DFT results

1. Li3 Nb1 S4 in #215: PET-OMAD-S (machine-learned potential) conventional cell volume 218.6 Å³, number of atoms in the cell 8
2. phenacite (Be2SiO4): revPBE+D3 conventional cell volume (hexagonal axes) 1115 Å³, number of formula units Z 18
3. Bi1 Sb1 Te3 in #9: PBEsol conventional cell volume (20 atoms) 643.0 Å³
4. NiV2O5 in P-1: r²SCAN+U conventional cell volume (Z = 4) 355.8 Å³, volume per atom 11.12 Å³
5. In1 O1 Ti1 in #150: r2SCAN conventional cell volume (Z = 24) 1161 Å³
6. Ga1 Hf2 Zn3 in #25: BLYP conventional cell volume (Z = 1) 104.1 Å³
7. Ga2 S3 in #14: r2SCAN conventional cell volume (Z = 4) 470.0 Å³
8. ScTaO4 in C2/c: MACE-MPA-0 (machine-learned potential) conventional cell volume 272.8 Å³, number of atoms in the cell 24
9. Ag2 Al1 Li1 in #225: PET-MAD-S 1.6 (machine-learned potential) conventional cell volume (16 atoms) 249.1 Å³
10. Co1 Si1 Sr1 in #129: BEEF-vdW conventional cell volume (Z = 2) 138.3 Å³
11. Cs14TlAg7In6Cl42 in R-3: HSEsol conventional cell volume (hexagonal axes) 5922 Å³, number of formula units Z 3
12. Al1 In1 Si2 Sr2 Zn4 in #5: AM05 conventional cell volume 397.9 Å³, number of formula units Z 2
13. Ge3 O8 Sn1 in #154: r2SCAN conventional cell volume (36 atoms) 518.4 Å³
14. Mo1 Si2 V3 in #65: r2SCAN conventional cell volume 159.9 Å³, number of formula units Z 2
15. C5 Ta4 U1 in #87: r2SCAN conventional cell volume 238.0 Å³, number of formula units Z 2
16. Cu4 Ga1 Mg3 in #139: r2SCAN conventional cell volume 231.2 Å³, number of atoms in the cell 16
17. Y4RhSi3 in C2/m: r2SCAN conventional cell volume (32 atoms) 703.7 Å³
18. Cl5 Cs3 Na2 in #123: LDA conventional cell volume 267.7 Å³, number of atoms in the cell 10
19. In3Al2P2Sb3 in R3m: r2SCAN conventional cell volume (hexagonal axes) 866.8 Å³, number of formula units Z 3
20. Cr1 Ta2 Ti1 in #123: SevenNet-l3i5 (machine-learned potential) conventional cell volume (4 atoms) 65.51 Å³
21. F9 Mg3 Ni1 Rb1 in #188: PBE+U conventional cell volume (Z = 2) 508.5 Å³
22. Cs1 O1 Rb1 in #166: rev-vdW-DF2 conventional cell volume (hexagonal axes, 18 atoms) 553.9 Å³
23. Ga2 Ni1 Y1 in #63: r2SCAN conventional cell volume 274.2 Å³, number of formula units Z 4, volume per atom 17.14 Å³
24. Cs3 F6 Lu1 in #14: r2SCAN conventional cell volume (Z = 2) 467.2 Å³, volume per atom 23.36 Å³